Computed values

Task: estimate the r2SCAN+rVV10 result for a CoPt(001) (P4/mmm)/magnesium scandium sulfide (100) (Fd-3m) junction.
Answer: shortest nearest-neighbor distance across the interface 2.27 angstrom and interface dipole barrier -1.32 eV

Task: estimate the r2SCAN+rVV10 result for a gold(100) (Fm-3m)/lanthanum fluoride selenide (10-10) (P63/mmc) junction.
Answer: shortest nearest-neighbor distance across the interface 2.58 angstrom and interface dipole barrier 0.649 eV

Task: estimate the r2SCAN+rVV10 result for a palladium silicide (10-10) (P-62m)/V2MoO8(010) (Cmm2) junction.
Answer: shortest nearest-neighbor distance across the interface 1.68 angstrom and interface dipole barrier -1.65 eV

Q: What does r2SCAN+rVV10 give for a Ta2Ni(211) (I4/mcm)/silicon carbide (110) (F-43m) junction?
A: The shortest nearest-neighbor distance across the interface is 1.98 angstrom and the interface dipole barrier is -0.37 eV.

Q: What does r2SCAN+rVV10 give for a strontium pyroniobate (010) (Cmc21)/silica(100) (P41212) junction?
A: The shortest nearest-neighbor distance across the interface is 1.62 angstrom.

Q: What does r2SCAN+rVV10 give for a silica(01-11) (P3221)/magnesium metavanadate (001) (C2/m) junction?
A: The shortest nearest-neighbor distance across the interface is 1.62 angstrom.

Task: estimate the r2SCAN+rVV10 result for a barium titanate (100) (P4mm)/DyNiSb(100) (F-43m) junction.
Answer: shortest nearest-neighbor distance across the interface 1.81 angstrom

Task: estimate the r2SCAN+rVV10 result for a Hf3AlN(001) (Cmcm)/ScAl3C3(0001) (P63/mmc) junction.
Answer: shortest nearest-neighbor distance across the interface 2.31 angstrom and interface dipole barrier 2.02 eV

Task: estimate the r2SCAN+rVV10 result for a tantalum nitride (100) (Fm-3m)/barium calcium tungstate (110) (I4/m) junction.
Answer: shortest nearest-neighbor distance across the interface 2.15 angstrom and interface dipole barrier 1.54 eV

Q: What does r2SCAN+rVV10 give for F-43m GaAs(100) on I-42d ZnSiAs2(100), fit 3?
A: The distance between the closest film and substrate atoms is 2.39 angstrom and the interface dipole potential step is 0.13 eV.

Q: What does r2SCAN+rVV10 give for Fm-3m Ca(110) on Fd-3m Ge(110), fit 3?
A: The shortest nearest-neighbor distance across the interface is 2.89 angstrom and the interface dipole barrier is -1.65 eV.

Q: What does r2SCAN+rVV10 give for a tin telluride (100) (Fm-3m)/Ga3PO7(11-20) (R3m) junction?
A: The shortest nearest-neighbor distance across the interface is 2.14 angstrom.

Task: estimate the r2SCAN+rVV10 result for Fm-3m Al(100) on P-4m2 InGaAs2(100) [zincblende (110)], fit 3.
Answer: shortest nearest-neighbor distance across the interface 2.56 angstrom and interface dipole barrier -0.00180 eV

Task: estimate the r2SCAN+rVV10 result for a silicon carbide (100) (F-43m)/lithium fluoride (100) (Fm-3m) junction.
Answer: shortest nearest-neighbor distance across the interface 1.72 angstrom

Q: What does r2SCAN+rVV10 give for a cadmium sulfide (110) (F-43m)/cuprous oxide (110) (Pn-3m) junction?
A: The shortest nearest-neighbor distance across the interface is 2.14 angstrom.

Q: What does r2SCAN+rVV10 give for a dicobalt silicide (101) (Pnma)/GST124(0001) (R-3m) junction?
A: The shortest nearest-neighbor distance across the interface is 2.41 angstrom and the interface dipole barrier is 0.440 eV.